1. LiAgTe2F10 [P-1]: r²SCAN+D4 magnetic moment 0.00 μB/formula unit
2. FeSbS [Pmn21, no. 31]: DFT-PBEsol (remark: another spin order may be lower) net moment per formula unit 0.59 μB
3. TbFeSi [Pnma]: DFT-r2SCAN (remark: 4f moments left out) total magnetic moment 0.00 μB per formula unit
4. Li2ZrWO6 [R3, no. 146]: DFT-PBEsol magnetic moment 0.00 μB per formula unit
5. CoPd [P-6m2, no. 187]: PW91 total magnetic moment 2.17 μB per formula unit
6. FeO(OH) [P1, no. 1]: DFT-r2SCAN total magnetic moment 3.0 μB per formula unit
7. FePt2Au [P4/mmm, no. 123]: DFT-PBEsol (remark: not the ground state) magnetic moment 3.97 μB/formula unit
8. HfV2S4 [Imma]: DFT-r2SCAN magnetic moment 0.00 μB per formula unit
9. CdAlSbS [R3m, no. 160]: DFT-r2SCAN magnetic moment per formula unit 0.00 μB
10. Ag2HgGeSe4 [P1, no. 1]: r²SCAN+rVV10 net moment per formula unit 0.00 μB
11. RbNi2P2 [I4/mmm, no. 139]: DFT-r2SCAN total magnetic moment 0.00 μB per formula unit
12. zinc-blende AlAs: r²SCANh magnetic moment 0.00 μB/formula unit
13. KCu2NbSe4 [Ama2, no. 40]: r²SCAN+rVV10 total spin moment 0.00 μB per formula unit
14. BaGe6 [R-3c, no. 167]: DFT-r2SCAN magnetic moment 0.00 μB per formula unit
15. PbO2 [P21/m, no. 11]: r²SCAN+rVV10 total magnetic moment 0.00 μB per formula unit
16. Li2Ba3Zr(PO4)4 [P-3, no. 147]: DFT-r2SCAN total magnetic moment 0.00 μB per formula unit
17. MnBi [P63/mmc, no. 194]: DFT-r2SCAN total spin moment per formula unit 3.96 μB
18. MnB2VO6 [R-3, no. 148]: DFT-PBEsol (remark: other calculations of this phase find no net moment) total magnetic moment 6.0 μB/formula unit
19. CoNiSn [F-43m, no. 216]: WC (remark: not the ground state) total magnetic moment 1.57 μB per formula unit
20. NbTeCl3 [P-1, no. 2]: r²SCAN+rVV10 total magnetic moment per formula unit 0.00 μB
21. KTi3Mo10S26 [Pm, no. 6]: DFT-r2SCAN (remark: the magnetic order is undecided) total magnetic moment 1.00 μB per formula unit
22. Ti2CoCu [P4/mmm, no. 123]: WC magnetic moment 0.36 μB/formula unit
23. YbGa4 [C2/m, no. 12]: DFT-r2SCAN net magnetic moment 0.00 μB/formula unit
24. Sr2NiGe2Si [Fddd, no. 70]: DFT-PBE total spin moment 0.00 μB per formula unit